Simulation summary

Ba2SrB18 (P4/mmm, #123); DFT-HSE06; computed fundamental gap including spin–orbit effects 0.38 eV
BaBi2F11 (Ibam, #72); DFT-r2SCAN; computed fundamental gap including spin–orbit effects 0.00 eV
Ag8TeSe2 (Cm, #8); DFT-HSE06; computed fundamental gap including spin–orbit effects 0.00 eV
CrNbTe5 (P21/m, #11); r2SCAN+rVV10; computed fundamental gap including spin–orbit effects 0.00 eV
LaYSb2 (R-3m, #166); r2SCAN+rVV10; computed fundamental gap including spin–orbit effects 0.00 eV
IrPtGe (F-43m, #216); DFT-r2SCAN; computed fundamental gap including spin–orbit effects 0.00 eV
GaSe1−xSx (x = 0.625) (P63/mmc, #194), disordered solid solution; DFT-HSE06; computed fundamental gap including spin–orbit effects 2.18 eV; computed Eg^dir 2.41 eV; computed band gap bowing parameter 0.00 eV
InxGa1−xSe (x = 0.5) (P63/mmc, #194), disordered solid solution; DFT-HSE06; computed fundamental gap including spin–orbit effects 1.45 eV; computed band gap bowing parameter 0.30 eV
Y5Ni2Bi (I4/mcm, #140); DFT-r2SCAN; computed fundamental gap including spin–orbit effects 0.00 eV
NiSbF (Pmmn, #59); DFT-r2SCAN; computed fundamental gap including spin–orbit effects 0.00 eV
NiRh2Pt (P4mm, #99); DFT-r2SCAN; computed fundamental gap including spin–orbit effects 0.00 eV
PdPt2Zn (P21/m, #11); DFT-r2SCAN; computed fundamental gap including spin–orbit effects 0.00 eV
ordered Ba0.75Sr0.25C2O4 (P1, #1); DFT-HSE06; computed fundamental gap including spin–orbit effects 5.02 eV
LiSrTlSn (R3m); DFT-HSE06; computed fundamental gap including spin–orbit effects 0.00 eV
ordered In0.125Ga0.625Al0.25N (I-4m2, #119); DFT-HSE06; computed fundamental gap including spin–orbit effects 3.02 eV
Rh6IrCu (C2/m, #12); DFT-r2SCAN; computed fundamental gap including spin–orbit effects 0.00 eV